{"formula": "amorphous Fe₈₄B₁₆", "xc": "r2SCAN", "remark": "a learned potential made the glass", "harmonic specific heat at 500 K [J/g·K]": 0.486, "harmonic specific heat at 600 K [J/g·K]": 0.494}
{"formula": "amorphous Co₅₇P₁₆Nb₁₅B₁₂", "xc": "r2SCAN", "remark": "a learned potential made the glass", "harmonic specific heat at 100 K [J/g·K]": 0.210, "harmonic specific heat at 150 K [J/g·K]": 0.296, "harmonic specific heat at 200 K [J/g·K]": 0.349, "harmonic specific heat at 250 K [J/g·K]": 0.381, "harmonic specific heat at 300 K [J/g·K]": 0.402, "harmonic specific heat at 400 K [J/g·K]": 0.426}
{"formula": "amorphous Fe₆₆Co₂₃P₁₁", "xc": "r2SCAN", "remark": "a learned potential made the glass; some cells are partly ordered", "harmonic specific heat at 100 K [J/g·K]": 0.243, "harmonic specific heat at 150 K [J/g·K]": 0.333, "harmonic specific heat at 200 K [J/g·K]": 0.380, "harmonic specific heat at 250 K [J/g·K]": 0.406, "harmonic specific heat at 300 K [J/g·K]": 0.422, "harmonic specific heat at 400 K [J/g·K]": 0.439}
{"formula": "amorphous 53.8In₂O₃–38.5SnO₂–7.7GeO₂ (mol%)", "xc": "r2SCAN+rVV10", "remark": "a learned potential made the glass", "harmonic specific heat at 500 K [J/g·K]": 0.426, "harmonic specific heat at 600 K [J/g·K]": 0.439}
{"formula": "amorphous 80.2Ga₂O₃–19.8SnO₂ (mol%)", "xc": "r2SCAN+rVV10", "remark": "a learned potential made the glass", "harmonic specific heat at 100 K [J/g·K]": 0.192, "harmonic specific heat at 150 K [J/g·K]": 0.291, "harmonic specific heat at 200 K [J/g·K]": 0.368, "harmonic specific heat at 250 K [J/g·K]": 0.427, "harmonic specific heat at 300 K [J/g·K]": 0.472, "harmonic specific heat at 400 K [J/g·K]": 0.530}
{"formula": "amorphous Hf74Sc26 oxide", "xc": "r2SCAN+rVV10", "remark": "a learned potential made the glass", "harmonic specific heat at 100 K [J/g·K]": 0.128, "harmonic specific heat at 150 K [J/g·K]": 0.194, "harmonic specific heat at 200 K [J/g·K]": 0.246, "harmonic specific heat at 250 K [J/g·K]": 0.284, "harmonic specific heat at 300 K [J/g·K]": 0.312, "harmonic specific heat at 400 K [J/g·K]": 0.348}
{"formula": "amorphous As15Ge12Se63Te10", "xc": "r2SCAN+rVV10", "remark": "a learned potential made the glass", "harmonic specific heat at 100 K [J/g·K]": 0.213, "harmonic specific heat at 150 K [J/g·K]": 0.252, "harmonic specific heat at 200 K [J/g·K]": 0.271, "harmonic specific heat at 250 K [J/g·K]": 0.281, "harmonic specific heat at 300 K [J/g·K]": 0.287, "harmonic specific heat at 400 K [J/g·K]": 0.294}
{"formula": "amorphous 47.9TiO₂–22.7Ta₂O₅–29.4ZrO₂ (mol%)", "xc": "r2SCAN+rVV10", "remark": "a learned potential made the glass", "harmonic specific heat at 100 K [J/g·K]": 0.161, "harmonic specific heat at 150 K [J/g·K]": 0.248, "harmonic specific heat at 200 K [J/g·K]": 0.318, "harmonic specific heat at 250 K [J/g·K]": 0.370, "harmonic specific heat at 300 K [J/g·K]": 0.409, "harmonic specific heat at 400 K [J/g·K]": 0.460}
{"formula": "amorphous Hf76Ta17Zr7 oxide", "xc": "r2SCAN+rVV10", "remark": "a learned potential made the glass", "harmonic specific heat at 500 K [J/g·K]": 0.331, "harmonic specific heat at 600 K [J/g·K]": 0.343}
{"formula": "amorphous 46.8HfO₂–21.3La₂O₃–20.6Al₂O₃–11.3SiO₂ (mol%)", "xc": "r2SCAN+rVV10", "remark": "a learned potential made the glass", "harmonic specific heat at 500 K [J/g·K]": 0.431, "harmonic specific heat at 600 K [J/g·K]": 0.447}
{"formula": "amorphous 61.2SiO₂–9.3Al₂O₃–17.5GeO₂–12ZrO₂ (mol%)", "xc": "r2SCAN+rVV10", "remark": "a learned potential made the glass", "harmonic specific heat at 500 K [J/g·K]": 0.812, "harmonic specific heat at 600 K [J/g·K]": 0.859}
{"formula": "amorphous 26.7Al₂O₃–34.2HfO₂–28.8SrO–10.3Y₂O₃ (mol%)", "xc": "r2SCAN+rVV10", "remark": "a learned potential made the glass", "harmonic specific heat at 100 K [J/g·K]": 0.173, "harmonic specific heat at 150 K [J/g·K]": 0.258, "harmonic specific heat at 200 K [J/g·K]": 0.326, "harmonic specific heat at 250 K [J/g·K]": 0.378, "harmonic specific heat at 300 K [J/g·K]": 0.417, "harmonic specific heat at 400 K [J/g·K]": 0.468}
{"formula": "amorphous Si₉₂H₈ (2.414 g/cm3)", "xc": "r2SCAN+rVV10", "remark": "a learned potential made the glass", "harmonic specific heat at 100 K [J/g·K]": 0.299, "harmonic specific heat at 150 K [J/g·K]": 0.462, "harmonic specific heat at 200 K [J/g·K]": 0.587, "harmonic specific heat at 250 K [J/g·K]": 0.677, "harmonic specific heat at 300 K [J/g·K]": 0.739, "harmonic specific heat at 400 K [J/g·K]": 0.814}
{"formula": "amorphous Sb₂₆Ge₈S₆₆", "xc": "r2SCAN+rVV10", "remark": "a learned potential made the glass", "harmonic specific heat at 100 K [J/g·K]": 0.245, "harmonic specific heat at 150 K [J/g·K]": 0.311, "harmonic specific heat at 200 K [J/g·K]": 0.350, "harmonic specific heat at 250 K [J/g·K]": 0.373, "harmonic specific heat at 300 K [J/g·K]": 0.387, "harmonic specific heat at 400 K [J/g·K]": 0.402}
{"formula": "amorphous Si₆₅H₃₅ (2.146 g/cm3)", "xc": "r2SCAN+rVV10", "remark": "a learned potential made the glass", "harmonic specific heat at 100 K [J/g·K]": 0.320, "harmonic specific heat at 150 K [J/g·K]": 0.497, "harmonic specific heat at 200 K [J/g·K]": 0.648, "harmonic specific heat at 250 K [J/g·K]": 0.767, "harmonic specific heat at 300 K [J/g·K]": 0.856, "harmonic specific heat at 400 K [J/g·K]": 0.975}
{"formula": "amorphous Ge₄₀Sb₂₆Se₂₀Te₁₄", "xc": "r2SCAN+rVV10", "remark": "a learned potential made the glass", "harmonic specific heat at 500 K [J/g·K]": 0.260, "harmonic specific heat at 600 K [J/g·K]": 0.262}
{"formula": "amorphous C₅₃H₄₇ (1.715 g/cm3)", "xc": "r2SCAN+rVV10", "remark": "a learned potential made the glass", "harmonic specific heat at 500 K [J/g·K]": 1.78, "harmonic specific heat at 600 K [J/g·K]": 2.06}
{"formula": "amorphous 23.4Al₂O₃–22.6B₂O₃–36.5SiO₂–17.5ZrO₂ (mol%)", "xc": "r2SCAN+rVV10", "remark": "a learned potential made the glass", "harmonic specific heat at 500 K [J/g·K]": 0.927, "harmonic specific heat at 600 K [J/g·K]": 0.987}
{"formula": "amorphous Ge₂₈S₄₃Te₂₂Se₇", "xc": "r2SCAN+rVV10", "remark": "a learned potential made the glass", "harmonic specific heat at 100 K [J/g·K]": 0.219, "harmonic specific heat at 150 K [J/g·K]": 0.273, "harmonic specific heat at 200 K [J/g·K]": 0.305, "harmonic specific heat at 250 K [J/g·K]": 0.324, "harmonic specific heat at 300 K [J/g·K]": 0.336, "harmonic specific heat at 400 K [J/g·K]": 0.349}
{"formula": "amorphous Sn51Zn22W20Ga7 oxide", "xc": "r2SCAN+rVV10", "remark": "a learned potential made the glass", "harmonic specific heat at 500 K [J/g·K]": 0.440, "harmonic specific heat at 600 K [J/g·K]": 0.456}
{"formula": "amorphous N₃₆C₃₅Si₂₉ (2.783 g/cm3)", "xc": "r2SCAN+rVV10", "remark": "a learned potential made the glass", "harmonic specific heat at 500 K [J/g·K]": 1.05, "harmonic specific heat at 600 K [J/g·K]": 1.14}
{"formula": "amorphous Co75Si15Nb10", "xc": "r2SCAN", "remark": "a learned potential made the glass; some cells are partly ordered", "harmonic specific heat at 100 K [J/g·K]": 0.227, "harmonic specific heat at 150 K [J/g·K]": 0.309, "harmonic specific heat at 200 K [J/g·K]": 0.353, "harmonic specific heat at 250 K [J/g·K]": 0.378, "harmonic specific heat at 300 K [J/g·K]": 0.393, "harmonic specific heat at 400 K [J/g·K]": 0.409}
{"formula": "amorphous 30.5Bi₂O₃–25.8Ta₂O₅–43.8HfO₂ (mol%)", "xc": "r2SCAN+rVV10", "remark": "a learned potential made the glass", "harmonic specific heat at 500 K [J/g·K]": 0.300, "harmonic specific heat at 600 K [J/g·K]": 0.309}
{"formula": "amorphous Fe₆₉Co₁₈Y₁₃", "xc": "r2SCAN", "remark": "a learned potential made the glass", "harmonic specific heat at 100 K [J/g·K]": 0.242, "harmonic specific heat at 150 K [J/g·K]": 0.316, "harmonic specific heat at 200 K [J/g·K]": 0.352, "harmonic specific heat at 250 K [J/g·K]": 0.371, "harmonic specific heat at 300 K [J/g·K]": 0.382, "harmonic specific heat at 400 K [J/g·K]": 0.394}
{"formula": "amorphous 75.8ZrO₂–24.2Nb₂O₅ (mol%)", "xc": "r2SCAN+rVV10", "remark": "a learned potential made the glass", "harmonic specific heat at 500 K [J/g·K]": 0.557, "harmonic specific heat at 600 K [J/g·K]": 0.576}
{"formula": "amorphous Al2TiO5", "xc": "r2SCAN+rVV10", "remark": "a learned potential made the glass", "harmonic specific heat at 100 K [J/g·K]": 0.224, "harmonic specific heat at 150 K [J/g·K]": 0.389, "harmonic specific heat at 200 K [J/g·K]": 0.532, "harmonic specific heat at 250 K [J/g·K]": 0.647, "harmonic specific heat at 300 K [J/g·K]": 0.737, "harmonic specific heat at 400 K [J/g·K]": 0.857}
{"formula": "amorphous 73.3SiO₂–22TiO₂–4.7Al₂O₃ (mol%)", "xc": "r2SCAN+rVV10", "remark": "a learned potential made the glass", "harmonic specific heat at 500 K [J/g·K]": 0.931, "harmonic specific heat at 600 K [J/g·K]": 0.988}
{"formula": "amorphous LaO₁.₀₇₂N₀.₂₈₅", "xc": "r2SCAN+rVV10", "remark": "a learned potential made the glass", "harmonic specific heat at 100 K [J/g·K]": 0.176, "harmonic specific heat at 150 K [J/g·K]": 0.239, "harmonic specific heat at 200 K [J/g·K]": 0.278, "harmonic specific heat at 250 K [J/g·K]": 0.304, "harmonic specific heat at 300 K [J/g·K]": 0.320, "harmonic specific heat at 400 K [J/g·K]": 0.339}
{"formula": "amorphous Mg₆₁Ta₃₂Ni₇", "xc": "r2SCAN", "remark": "a learned potential made the glass; the alloy has partly unmixed; some cells are partly ordered", "harmonic specific heat at 100 K [J/g·K]": 0.203, "harmonic specific heat at 150 K [J/g·K]": 0.257, "harmonic specific heat at 200 K [J/g·K]": 0.283, "harmonic specific heat at 250 K [J/g·K]": 0.296, "harmonic specific heat at 300 K [J/g·K]": 0.305, "harmonic specific heat at 400 K [J/g·K]": 0.313}
{"formula": "amorphous 45BaO–55TeO₂ (mol%)", "xc": "r2SCAN+rVV10", "remark": "a learned potential made the glass", "harmonic specific heat at 500 K [J/g·K]": 0.372, "harmonic specific heat at 600 K [J/g·K]": 0.381}
{"formula": "amorphous Ni₅₂Hf₃₅Al₁₃", "xc": "r2SCAN", "remark": "a learned potential made the glass; some cells are partly ordered", "harmonic specific heat at 500 K [J/g·K]": 0.253, "harmonic specific heat at 600 K [J/g·K]": 0.255}
{"formula": "amorphous Ge₃₁Sb₁₄Se₅₅", "xc": "r2SCAN+rVV10", "remark": "a learned potential made the glass", "harmonic specific heat at 500 K [J/g·K]": 0.295, "harmonic specific heat at 600 K [J/g·K]": 0.297}